| Crystal | Symmetry | Theory | Result |
|---|---|---|---|
| ScTi3N4 | R-3m, no. 166 | r2SCAN meta-GGA | cell volume (hexagonal axes) 236.9 Å³; number of atoms in the cell 24; volume per atom 9.870 Å³ |
| K3CuF6 | P21/c | r2SCAN meta-GGA | cell volume (20 atoms) 319.2 Å³ |
| CuCr2S4 | Fd-3m, no. 227 | DFT (PBE) | cell volume (56 atoms) 954.6 Å³; volume per atom 17.05 Å³ |
| KSi2P3 | C2/c, no. 15 | r2SCAN meta-GGA | cell volume (Z = 16) 2172 Å³; volume per atom 22.62 Å³ |
| KAlO2 | Fd-3m, no. 227 | r2SCAN meta-GGA | cell volume 508.2 Å³; number of formula units Z 8 |
| TiNiAl6 | C2 | r2SCAN+rVV10 | cell volume 704.9 Å³; number of atoms in the cell 48 |
| CsAlGe2S6 | P1, no. 1 | DFT (PBE) | cell volume 267.8 Å³; number of formula units Z 1 |
| HfSn3F12 | P-1, no. 2 | r2SCAN meta-GGA | cell volume (16 atoms) 261.6 Å³; volume per atom 16.35 Å³ |